Simulation summary

formula; space group; system; method; remark; result
Ag2CdSnSe3S; Cm, #8; In_Cd center, growth conditions most conducive to defect formation; r²SCAN+rVV10 with HSE06 band edges; -; "formation energy with Fermi level at valence band top (charge +1) -0.10 eV; formation energy with Fermi level at valence band top (charge 0) 0.71 eV"
Y11Mn12C18; I-43m; -; r²SCAN; -; "mean Bader basin volume (Y) 13.7 Å³; mean Bader basin volume (Mn) 11.7 Å³; mean Bader basin volume (C) 13.6 Å³"
Y2FeCrO6; P21/c, #14; -; r²SCAN+U; -; "rms displacement along one axis at 298 K (Y) 0.066 Å; rms displacement along one axis at 298 K (Fe) 0.062 Å; rms displacement along one axis at 298 K (Cr) 0.054 Å; rms displacement along one axis at 298 K (O) 0.073 Å"
TaCoCuAl; Pmm2, #25; -; r²SCAN; -; "density of states within about 0.2 eV of the Fermi level 0.594 states/eV per atom; mean Fermi velocity 3.551 10⁵ m/s; Drude plasma energy (mean over directions) 4.500 eV; resistivity times mean free path, ρλ (mean over directions) 10.81 10⁻¹⁶ Ω m²"
KLiSn; I4/mmm; -; r²SCAN; -; "unscreened plasma energy of free electrons 2.97 eV; least unscreened plasma energy over polarisations 0.39 eV; lowest plasmon 1.54 eV; width of clear window above plasmon 0.82 eV; sunlight absorbed by an opaque piece 58 %"
Mn6Sn2CN; P4/mmm; -; r²SCAN; -; states at Fermi level with spin-orbit coupling 0.34 per eV per atom
Ba3Ga4Si2; C2/m; neutral Ga vacancy (next to 1 Ga and 2 Si), 27-atom cell; r²SCAN+SOC; -; density of states within about 0.4 eV of the Fermi level 0.468 states/eV per atom
BaPt2As; I-42d, #122; -; DFT-LDA; -; density of states within about 0.2 eV of the Fermi level 0.312 states/eV per atom
cubic KMgF3(110)/cubic HfO2(110) interface; -; -; r²SCAN+rVV10; -; "work of separation 1.30 J/m²; shortest distance across 1.99 Å; interface dipole 0.943 eV"
ScAgGa2; Fm-3m, #225; -; GGA-PBEsol; -; bulk modulus 89 GPa
AgCuAl2Te2Se2; C2; -; r²SCAN+rVV10; -; lattice thermal conductivity in its best direction at 300 K by the Boltzmann equation in r2SCAN 2.18 W/(m K)
PuHCl4; P-1, #2; -; r²SCAN+rVV10; -; magnetisation 0.41 T
Fe14IrGa; Cmmm, #65; -; r²SCAN; -; volume 12.1 Å³ per atom
thallium(I) acetylacetonate; Iba2, #45; n-type carriers; HSE06 + spin-orbit coupling; -; "Seebeck coefficient at 900 K (doping 1e+18 per cm³) -722 μV/K; Seebeck coefficient at 900 K (doping 1e+19 per cm³) -524 μV/K; Seebeck coefficient at 900 K (doping 1e+20 per cm³) -327 μV/K; Seebeck coefficient at 900 K (doping 1e+21 per cm³) -140 μV/K"
BiPtIr2O6; Cmmm, #65; -; r²SCAN; -; volume 12.2 Å³ per atom
IrCuGe4; I4/mcm, #140; -; r²SCAN; -; states at the Fermi level 0.14 per eV per atom
Hf2Ni3Al; P63/mmc, #194; -; r²SCAN; -; resistivity times mean free path along worst axis 13.9 ×10⁻¹⁶ Ω m²
Ba2NpHfO6; C2/m, #12; -; HSE; -; theoretical band gap 3.74 eV
Y3Rh7Pt2; R-3m, #166; -; r²SCAN; -; "plasma frequency 3.48 eV; rms Fermi velocity 3.45 ×10⁵ m/s; resistivity times mean free path 15.0 ×10⁻¹⁶ Ω m²; lowest plasma frequency 3.31 eV; highest plasma frequency 3.56 eV; resistivity times mean free path along best axis 14.9 ×10⁻¹⁶ Ω m²"
Cu2Sc2STe3; C2; -; r²SCAN; -; volume 23.4 Å³ per atom
interface between NiAl(110) and GaN(10−10) (wurtzite structure); -; -; r²SCAN+rVV10 with HSE06 band edges; -; electron barrier 1.33 eV
Zn4P6N12S; I-43m; F on S's site; HSE; further charges may be stable; "transition level above valence band (+1/-1) 3.64 eV; transition level below conduction band (+1/-1) 2.19 eV; transition level above valence band (-1/-3) 5.23 eV; transition level below conduction band (-1/-3) 0.60 eV"
K2CoI3Br; P21/m, #11; -; r²SCAN+U+rVV10; -; volume 38.2 Å³ per atom
Ag2NpI8; C2/m, #12; -; r²SCAN+rVV10; -; "hole mass (at 5° from the normal to the bc plane) 1.4 m_e; hole mass (along b) 1.6 m_e; hole mass (at 5° from c) 8.6 m_e"
h-magnesia; -; P = 8 GPa; r²SCAN; -; change in volume -4.980 %
La2SnGe; P21/m; -; r²SCAN; -; "permittivity at 633 nm (ε1) 5.8; permittivity at 633 nm (ε2) 16"
Ir3Si2; P-3m1, #164; P_i center; r²SCAN; with one Si atom pushed out of its site; volume that one added P atom takes up 8.0 Å³
Cu2CdSnTe4; Aem2, #39; -; rev-vdW-DF2; -; density of states within about 0.4 eV of the Fermi level 0.328 states/eV per atom
AuCu7Sn8; P2/m; neutral Cu vacancy (site 2 of 5), 32-atom cell, from the pure elements; r²SCAN; -; formation energy 0.42 eV
CuSi2P3; Imm2, #44; -; r²SCAN; -; "mean phonon frequency 303 cm-1; Debye temperature of the mean phonon frequency 581 K; widest phonon gap 32 cm-1; zero point energy 56.3 meV/atom; isochoric specific heat at 298 K 0.578 J/(g K)"
Zr3Ru2; P4/mmm, #123; -; r²SCAN; -; "permittivity at 633 nm (ε1) 3.0; permittivity at 633 nm (ε2) 26"
C2H3AgClN; P21/m, #11; P = 3 GPa; r²SCAN+D3(BJ); -; hole mass (harmonic mean over directions) 1.828 m_e